## O7S3Si2Y4 [I41/amd, tetragonal], N_S defect, 16f lattice site located at 0.35, 0, 0
r²SCAN with HSE06 band edges results
number of unpaired electrons in the 0 charge state: 1
number of unpaired electrons in the -1 charge state: 0.00

## C6H2BrF3 [Pc, monoclinic]
r²SCAN+rVV10 results
electric field gradient (EFG) V_zz at bromine nuclei: 83.1 ×10²¹ V/m²
asymmetry parameter η of the Br EFG tensor: 0.07
Br quadrupolar coupling constant C_Q (absolute value): 621 MHz
maximum bromine nuclear quadrupole resonance (NQR) frequency: 310 MHz

## BiBrS [P3m1, trigonal]
DFT (LDA) results
lowest optical phonon frequency at Γ (imaginary shown as negative): 85.38 1/cm

## MgPdPt14 [P4/mmm]
DFT (r2SCAN) results
reflectivity at 450 nm: 68 %
reflectivity at 550 nm: 76 %
reflectivity at 633 nm: 79 %
reflectivity at 650 nm: 79 %

## sodium chromium fluoride NaCrF6 [Pnma, orthorhombic]
r²SCAN+U results
3d-projected electron count per Cr site in the occupied bands: 3.6
centroid of the occupied Cr 3d PDOS (E_VBM = 0): -4.40 eV
2p-projected electron count per F site in the occupied bands: 5.5
centroid of the occupied F 2p PDOS (E_VBM = 0): -2.81 eV

## magnesium cadmium zinc oxide Mg30CdZnO32 [P4/mmm, tetragonal]
DFT (r2SCAN) results
gravimetric heat capacity at constant volume (298 K): 0.839 J/(g K)

## intermetallic YSc2Zn2 [P4/mbm, tetragonal]
DFT (r2SCAN) results
electric field gradient (EFG) V_zz at zinc nuclei: 4.93 ×10²¹ V/m²
asymmetry parameter η of the Zn EFG tensor: 0.07
Zn quadrupolar coupling constant C_Q (absolute value): 14.5 MHz
maximum zinc nuclear quadrupole resonance (NQR) frequency: 4.36 MHz

## europium tungsten oxide Eu2W3O12 [C2/c, monoclinic]
r²SCAN0 results
E_form: -2.62 eV atom⁻¹

## Ba4Zr3PbO12 [Im-3m]
r²SCAN+rVV10 results
calculated energy gap: 2.92 eV

## lanthanum indium oxide La2InO2 [I4/mmm, tetragonal]
DFT (r2SCAN) results
m_e* (DOS): 1.9 m_0
effective density of states for electrons at T = 300 K: 6.6e+19 per cm³
splitting between the lowest CB and the next like-spin CB: 0.15 eV
hole mass: 0.24 m_0
density of states effective mass of holes: 0.69 m_0
N_V (300 K): 1.5e+19 per cm³

## B2O4V [Cc, monoclinic]
r²SCAN+U results
maximum local magnetic moment: 2.20 μ_B
μ_0M: 0.00 T
magnetic energy difference ΔE = E_other − E_FM (lowest-energy other order): -19 meV per magnetic atom

## magnesium mercury telluride Mg3HgTe4 [Pm, monoclinic], lattice parameters set to Cd3HgTe4 values
GW (G0W0 from PBEsol) results
calculated energy gap: 1.79 eV

## MnCoFe2Ni2 [P2/m]
DFT-PBEsol results
Hill-averaged shear modulus G_H: 119.9 GPa
modulus of elasticity (Hill average): 305.6 GPa
largest on-site spin moment: 2.248 μ_B
polycrystalline Poisson's ratio ν (Hill average): 0.275
polycrystalline longitudinal elastic wave velocity v_l: 6.527 km/s
transverse elastic wave velocity in the polycrystal: 3.638 km/s

## Bi2O2(BO3) [Cmc21]
DFT (r2SCAN) results
6s-projected electron count per Bi site in the occupied bands: 1.7
Bi 6s-band center vs. E_F (occupied states): -8.40 eV
6p-projected electron count per Bi site in the occupied bands: 1.2
Bi 6p-band center vs. E_F (occupied states): -4.18 eV
2p-projected electron count per B site in the occupied bands: 1.0
B 2p-band center vs. E_F (occupied states): -4.72 eV

## cobalt germanide Co8Ge [I4/mmm, tetragonal]
DFT (r2SCAN) results
B_0: 191 GPa

## Cd3O5Si [P4/nmm, tetragonal], Li_Cd defect, Wyckoff 4d, x = 0, y = 0, z = 0
hybrid DFT (HSE06) results
remark: further charges may be stable
trap level E_t − E_v (1−/0): 0.80 eV
trap depth E_c − E_t (1−/0): 1.72 eV